Simulation summary

Nb2CuCS2 (P3m1), at 5 GPa by PBEsol+DMFT -> Sommerfeld parameter γ 3.966 mJ/(mol K²)
RuCo2Ni (Cm, #8), at a pressure of 4 GPa by PBEsol+DMFT -> Sommerfeld parameter γ 33.076 mJ/(mol K²)